Computed values

formula & symmetry & case & functional & relative permittivity ε$_r$ (static, AMSET input) & effective polar phonon energy [meV] \\
\hline
Si$_2$C & No. 138 & temperature: 900, bands: hse06, carriers: holes, doping: 19 & phonons at Γ and the response to a field (r2SCAN) & 10.8 & 93 \\
BaCu2GeSe4 & P3121 & - & phonons at Γ and the response to a field (r2SCAN) & 12.2 & 19 \\
Li$_4$BaSe$_3$ & No. 166 & temperature: 300, bands: hse06, carriers: holes, doping: 19 & phonons at Γ and the response to a field (r2SCAN+rVV10) & 9.0 & 33 \\
K$_2$ZnSnTe$_4$ & No. 121 & - & phonons at Γ and the response to a field (r2SCAN+rVV10) & 11.0 & 18 \\
Ag$_2$ZnGeTe$_4$ & No. 7 & - & phonons at Γ and the response to a field (r2SCAN+rVV10) & 12.2 & 19 \\
BaCaSn & No. 62 & - & phonons at Γ and the response to a field (r2SCAN) & 26.0 & 15 \\
LaP & P63/mmc & temperature: 900, bands: hse06, carriers: electrons, doping: 19 & phonons at Γ and the response to a field (r2SCAN) & 49.9 & 34 \\
K$_4$ZnBi$_2$ & No. 166 & temperature: 600, bands: hse06, carriers: holes, doping: 19 & phonons at Γ and the response to a field (r2SCAN+rVV10) & 8.2 & 14 \\